r²SCAN+rVV10 run on PtSnS₄ (P2/m), 300 K finished: a-axis lattice thermal conductivity of a single 100 nm grain = 16 W/m-K, lattice thermal conductivity along the b axis within a single 100 nm grain = 20 W/m-K, intragranular κ_lat along the c axis (grain size 100 nm) = 0.94 W/m-K
DFT (r2SCAN) run on monoclinic silver antimony sulfide (C2/c), 300 K finished: a-axis lattice thermal conductivity of a single 100 nm grain = 0.65 W/m-K, lattice thermal conductivity along the b axis within a single 100 nm grain = 0.47 W/m-K, intragranular κ_lat along the c axis (grain size 100 nm) = 0.64 W/m-K
DFT (r2SCAN) run on O3-NaScO₂, 600 K finished: a-axis lattice thermal conductivity of a single 100 nm grain = 6.1 W/m-K, lattice thermal conductivity along the b axis within a single 100 nm grain = 6.1 W/m-K, intragranular κ_lat along the c axis (grain size 100 nm) = 2.7 W/m-K
DFT (r2SCAN) run on Y2HfO5 (Cmcm), at 300 K finished: a-axis lattice thermal conductivity of a single 100 nm grain = 7.4 W/m-K, lattice thermal conductivity along the b axis within a single 100 nm grain = 4.2 W/m-K, intragranular κ_lat along the c axis (grain size 100 nm) = 6.5 W/m-K
r²SCAN+rVV10 run on PtGeO₄ (C2/m), 300 K finished: a-axis lattice thermal conductivity of a single 100 nm grain = 8.8 W/m-K, lattice thermal conductivity along the b axis within a single 100 nm grain = 45 W/m-K, intragranular κ_lat along the c axis (grain size 100 nm) = 29 W/m-K
r²SCAN+rVV10 run on Mg₂Ga₂Te₅ (P3̄m1), 300 K finished: a-axis lattice thermal conductivity of a single 100 nm grain = 2.7 W/m-K, lattice thermal conductivity along the b axis within a single 100 nm grain = 2.7 W/m-K, intragranular κ_lat along the c axis (grain size 100 nm) = 0.42 W/m-K
r²SCAN+rVV10 run on BaAu₂SiS₄ (I222), 600 K finished: a-axis lattice thermal conductivity of a single 100 nm grain = 1.1 W/m-K, lattice thermal conductivity along the b axis within a single 100 nm grain = 0.35 W/m-K, intragranular κ_lat along the c axis (grain size 100 nm) = 0.59 W/m-K
r²SCAN+rVV10 run on Tl₃Sc₃PaS₈ (R3̄m), 600 K finished: a-axis lattice thermal conductivity of a single 100 nm grain = 0.82 W/m-K, lattice thermal conductivity along the b axis within a single 100 nm grain = 0.82 W/m-K, intragranular κ_lat along the c axis (grain size 100 nm) = 0.33 W/m-K
DFT (r2SCAN) run on lithium tetraborate (I4₁cd), 600 K finished: a-axis lattice thermal conductivity of a single 100 nm grain = 2.2 W/m-K, lattice thermal conductivity along the b axis within a single 100 nm grain = 2.2 W/m-K, intragranular κ_lat along the c axis (grain size 100 nm) = 1.6 W/m-K
r²SCAN+U run on double perovskite La₂CoFeO₆ (R3̄), 300 K finished: a-axis lattice thermal conductivity of a single 100 nm grain = 2.7 W/m-K, lattice thermal conductivity along the b axis within a single 100 nm grain = 2.7 W/m-K, intragranular κ_lat along the c axis (grain size 100 nm) = 3.1 W/m-K
DFT (r2SCAN) run on paracelsian-type SrGa₂Si₂O₈, 600 K finished: a-axis lattice thermal conductivity of a single 100 nm grain = 1.5 W/m-K, lattice thermal conductivity along the b axis within a single 100 nm grain = 1.4 W/m-K, intragranular κ_lat along the c axis (grain size 100 nm) = 1.5 W/m-K
r²SCAN+U run on sarcopside-type Ni3(PO4)2 (P21/c), at 300 K finished: a-axis lattice thermal conductivity of a single 100 nm grain = 4.4 W/m-K, lattice thermal conductivity along the b axis within a single 100 nm grain = 6.5 W/m-K, intragranular κ_lat along the c axis (grain size 100 nm) = 5.0 W/m-K